At the r2SCAN+rVV10 with HSE06 band edges level, P4/mmm TiAl(110) on Fm-3m AgCl(100) (remark: this method failed a lab check: a barrier's change between two metals on one substrate) shows an electron barrier of -0.26 eV and a hole barrier of 2.62 eV.

At the DFT (r2SCAN) level, Tutton salt K2Zn(SeO4)2·6H2O shows an energy above hull of 0.0 meV/atom, a cohesive energy of 3.63 eV/atom and a density of 2.61 g/cm³.

According to DFT (r2SCAN), B1 Ca2 Ga1 Pt6 in No. 166 has a states at the Fermi level per eV per atom of its element (Ca 3d) of 0.16, a states at the Fermi level per eV per atom of its element (Pt 5d) of 0.28, a states at the Fermi level per eV per atom of its element (Ga 4s) of 0.026, a states at the Fermi level per eV per atom of its element (Ga 4p) of 0.43 and a states at the Fermi level per eV per atom of its element (B 2p) of 0.36.

According to r2SCAN+SOC, vanadium(IV) sulfide in No. 12 has a spin magnetisation of 0.21 T.